Crystal	Space group	Case	experiment	Method	Remark	Result
(GaxAl1−x)2O3 (x = 0.104)	C2/m, #12	statistically disordered mixed crystal	-	DFT-r2SCAN	-	heat of mixing 2.7 meV per atom; Ω (regular solution model) 0.072 eV per shared site; ρ 3.88 g/cc; relative excess volume V^E/V_Vegard 0.0 %
PtCu2Zn	P4/mmm, #123	-	-	DFT-r2SCAN	-	interband ε2 averaged over 800–2500 nm 27
NbFeSb	F-43m	at 600 K	-	DFT-r2SCAN	-	percentage ratio of third-order to harmonic forces under classical thermal sampling 16; four-phonon scattering as a percentage of all scattering of heat-carrying phonons 6; percentage contribution of tunneling to thermal conductivity 1
Fr6SnCl8	R-3, #148	-	-	r2SCAN+rVV10	-	bulk modulus 17 GPa
TaNb2BiO10	Cm, #8	under 8 GPa pressure	-	DFT-PBEsol	doubtful	CBM effective mass 1.67 m_e
Pt2CuAl	P2/m, #10	-	-	DFT-r2SCAN	-	⟨d⟩ from the Pt site to its 12 NNs 2.724 Å
CsYZnTe3	Cmcm, #63	-	-	Slack's formula on r2SCAN's elastic constants	-	κ_lat at 300 K from Slack's equation 1.2 W/(m·K)
Ca2Cu3InGa4	P-4m2, #115	-	-	DFT-r2SCAN	-	In quadrupolar coupling constant CQ (absolute value) 72.5 MHz; highest ν_NQR(In) 12.1 MHz
Na2MgSiO4	Pna21, #33	-	-	r2SCAN shifted to the HSE06 gap	-	direct absorption onset at α = 1 μm⁻¹ 6.47 eV; calculated excess of the optical onset over the energy gap 0.82 eV; direct absorption onset at α = 10 μm⁻¹ 6.90 eV; α_dir(589 nm) 0.00 per μm; photovoltaic efficiency limit of a 0.5 μm film from direct optical transitions 0.0 %
B2 NiGa	Pm-3m	-	formation enthalpy -91 kJ/mol (B2)	PBE0	-	enthalpy of formation -0.45 eV/atom
monoclinic zirconia	-	Ca–Ge defect pair (Ca_Zr–Ge_Zr)	-	DFT-HSE06	the host may rearrange around Ca_Zr–Ge_Zr(0); shallow levels aren't counted	max. stable charge state 0 e
cesium hexafluorozirconate (Cs2ZrF6)	P-3m1, #164	Ba at the Cs position (Ba_Cs)	-	r2SCAN with HSE06 band edges	further charges may be stable	luminescence band width at 300 K for capture of a hole by the defect with charge 0 0.76 eV
Sc3Te4	Cmmm	-	-	r2SCAN+rVV10	metallic, and in good metals electrons carry most of the heat	K/μ 1.50; longitudinal sound velocity 4.28 km/s; transverse speed of sound 2.54 km/s; average sound velocity 2.81 km/s; θ_Debye 276 K; lower limit of lattice thermal conductivity 0.56 W/(m·K)
Ca2GeS3	Immm, #71	-	-	r2SCAN shifted to the HSE06 gap	-	long-wavelength refractive index 2.77; high-frequency dielectric constant 7.69; real refractive index (589 nm) 3.39; zero-frequency electronic birefringence Δn(0) 0.495; birefringence at 589 nm 1.539; direct absorption onset at α = 1 μm⁻¹ 2.34 eV
WCoRuIr	Pmmm	-	-	DFT-r2SCAN	-	W 5d PDOS per atom integrated over occupied states 4.8; occupied W 5d band centre relative to EF -3.78 eV; Co 3d PDOS per atom integrated over occupied states 7.8; occupied Co 3d band centre relative to EF -2.09 eV; Ru 4d PDOS per atom integrated over occupied states 7.3; occupied Ru 4d band centre relative to EF -3.22 eV
Y4Co2InGe4	C2/m, #12	(201) surface plane, top layer Y, then Ge	-	DFT-r2SCAN	-	Co magnetic moment (topmost sites, within atomic spheres) 1.40 μB